Calculated properties

AgInSnTe3Se [P1] by HSE06 hybrid DFT → unit cell volume 236.5 Å³, number of formula units Z 1
NaCrTe2 [R-3m] by DFT (PBE) → unit cell volume (hexagonal axes, 12 atoms) 319.6 Å³, volume per atom 26.63 Å³
PuAsTe [P4/nmm] by DFT (PBEsol) → volume of the unit cell (Z = 2) 143.4 Å³
InNbTe2 [P-6m2] by r2SCAN+rVV10 → conventional cell volume 104.4 Å³, number of formula units Z 1